Computed values

According to mBEEF, the (110) surface of Pt2Ni3Al5 (P2/m) (10.9 Å film) has an E_vac − EF of 4.7 eV. At the DFT (PBEsol) level, the (100) Cu2Zn3 surface (Fdd2) (8.7 Å slab) shows an E_vac − EF of 4.7 eV. At the DFT (r2SCAN) level, the (111) B20 RuGe surface (P2_13) (terminated by 3 Ru over 3 Ge) shows an E_vac − EF of 4.6 eV. At the DFT (r2SCAN) level, the (101) Ba2SrRuO6 surface (I4/m) (terminated by half a plane of Sr over O) shows an E_vac − EF of 2.4 eV. According to DFT (r2SCAN), the (001) surface of Fe5Al2Ge (P4/nmm) has an E_vac − EF of 4.9 eV. At the hybrid DFT (HSE06) level, the (001) V5Se2S2 surface (C2/m) (12.9 Å slab) shows an E_vac − EF of 3.8 eV. At the DFT (r2SCAN) level, the (10-14) TaVC2 surface (R-3m) shows an E_vac − EF of 3.9 eV. According to hybrid DFT (HSE06), the (110) MgZr2Ir3 surface (P4/mmm) (9.3 Å slab) has an E_vac − EF of 4.4 eV.